With r²SCAN, we obtain for Th2AsTe in R-3m an ω_log (r2SCAN) of 8.6 meV, a clean-limit London penetration depth (r2SCAN) of 57 nm, a r2SCAN superconducting coherence length in the clean limit of 1351 nm and a λ⟨ω²⟩ (r2SCAN) of 55 meV².

Calculations on the beryllium telluride (001)/osmium interface with r²SCAN yield an interface energy of 2.39 J m-2.

Calculations on BiInS2 in C2/c with r2SCAN+rVV10 yield a 6s orbital population per Bi atom (occupied states) of 1.9, an EF-referenced center of mass of the occupied Bi 6s partial DOS of -10.68 eV, a 6p orbital population per Bi atom (occupied states) of 2.7, an EF-referenced center of mass of the occupied Bi 6p partial DOS of -2.63 eV, a 5s orbital population per In atom (occupied states) of 0.9 and an EF-referenced center of mass of the occupied In 5s partial DOS of -6.86 eV.

Calculations on La2MgPd5 in I4mm with r²SCAN yield a cell volume per atom of 20 Å^3/atom.

With r²SCAN, we obtain for ilmenite-type zinc metatitanate (uniaxial ε_[0001] = +1%, ε⊥ = 0) a hole effective mass mh* harmonically averaged over directions of 1.437 m₀, an E(ε) − E(0) of 0.798 meV per atom and a stress along the uniaxial loading direction (positive for tension) of 2.694 GPa.

With r²SCAN, we obtain for Tb2HfS5 in Pnma (remark: 4f levels left out) a pressure coefficient of the band gap dE_g/dP of -17.7 meV/GPa, a calculated band-gap deformation potential dE_g/d ln V of 1.63 eV, a calculated derivative of the smallest direct gap with respect to ln V of 1.63 eV and a bulk modulus of 92.1 GPa.

With r²SCAN, we obtain for CsHgPd2F8 in P-1 a site-averaged Pd spin moment (incl. induced contributions) of 0.50 Bohr magnetons.

Calculations on the interface of Sr0.5Ca0.5Zr0.5Ti0.5O3 with potassium tantalate, strained to KTaO3 (001) with a dielectric-dependent hybrid + spin-orbit coupling (remark: this method failed a lab check: barrier for electrons) yield a CBO (KTaO3 relative to Sr0.5Ca0.5Zr0.5Ti0.5O3) of -0.788 eV.

With r2SCAN+U, we obtain for Cu5Cr2O10 in P-1 a bulk modulus B of 68 GPa.

With GGA-PBEsol, we obtain for Ga3AlP2Sb2 in P3m1 (+1% uniaxial strain along [11-20]) a wavenumber of the lowest-lying optical phonon at the Brillouin zone centre (negative if imaginary) of 39.18 cm^-1.

With HSE, we obtain for WNiB in Cmcm a calculated band gap of 0.0 eV.

With GGA-PBEsol, we obtain for Fe2TiO4 in Imma an E_form of -1.9 eV/atom. Measurements on Fe2TiO4 (spinel, Fd-3m) find a formation enthalpy of -1501.2 kJ/mol (298 K).

With r²SCAN, we obtain for ZrIrBi in F-43m a net magnetic moment μ of 0.0 μB/atom.

Calculations on C12H19Cl3O2 in P21 with r2SCAN+rVV10 yield a shear modulus of 5.7 GPa, an elastic modulus (E) of 14.2 GPa, a Poisson's ratio of 0.25, a mass density of 1.46 g/cm^3, a bulk modulus of 9.5 GPa and a universal anisotropy index A^U of 1.5.

With r²SCAN, we obtain for Sm3CuSiS7 in P63 a largest linear electro-optic coefficient of 1.24 pm/V, a largest EO figure of merit n³r of 21.1 pm/V and a maximum electro-optic figure of merit n³r/ε (ε along the field) of 1.32 pm/V.

Calculations on Sc2Cu in Pnma with r²SCAN yield a real part of the dielectric function at 633 nm of -1.5 and an imaginary dielectric function ε2(633 nm) of 16.